Within GGA-PBEsol, monoclinic SrCa3Ag8 in No. 8 is found to have a polycrystalline P-wave velocity of 3.549 km s⁻¹, a transverse acoustic velocity vT in polycrystalline form of 1.694 km s⁻¹ and a θD from elastic constants of 199.9 K.

Within optB88-vdW, cubic PdP2 (palladium diphosphide) in No. 205 is found to have a polycrystalline P-wave velocity of 6.641 km s⁻¹, a transverse acoustic velocity vT in polycrystalline form of 3.933 km s⁻¹ and a θD from elastic constants of 511.6 K.